Computed values

tetragonal PtIr4V5 (P4/mmm) by r2SCAN meta-GGA -> nearest-neighbour bond length d(V–Ir) 2.65 Å, shortest Pt–Pt bond length 2.73 Å
LiAg2NpSe4 (P2/m) by r2SCAN meta-GGA -> nearest-neighbour bond length d(Ag–Se) 2.69 Å, nearest-neighbour bond length d(Np–Se) 2.74 Å, nearest-neighbour bond length d(Li–Se) 2.79 Å